DFT results

| compound | space group | theory | wave-like tunneling fraction of the lattice thermal conductivity at 300 K from the Boltzmann transport equation with r2SCAN+U [%] | average phonon linewidth-to-frequency ratio at 300 K from the Boltzmann transport equation with r2SCAN+U [%] |
|---|---|---|---|---|
| CuMnO2 | C2/m | Boltzmann equation in r2SCAN+U | 1.00 | 1.90 |